Simulation summary

La2AgBi (space group P4/mmm)
functional: r²SCAN+rVV10
unscreened plasma energy of free electrons: 3.34 eV
least unscreened plasma energy over polarisations: 3.19 eV
lowest plasmon: 11.93 eV
sunlight absorbed by an opaque piece: 49 %
daylight through a 10 nm film: 34 %
width of hyperbolic range: 0.00 eV

tetragonal Fe-Mn-Al compound Fe2MnAl (0 0 1) (space group I4mm, #107), terminated by MnAl over 2 Fe
functional: r²SCAN
work function: 4.66 eV

monoclinic V-Al compound V2Al3 (space group C2/m, #12)
functional: r²SCAN
volume: 14.7 Å³/atom

TiAgZnCd (space group P4mm)
functional: PET-OMAD-S (machine-learned potential)
bulk modulus: 103 GPa